* Sr3Zr2SnO9 [No. 65]: GGA-PBE conventional cell volume (30 atoms) 428.9 Å³, volume per atom 14.30 Å³
* RaAl3 [No. 63]: r²SCAN conventional cell volume (16 atoms) 443.0 Å³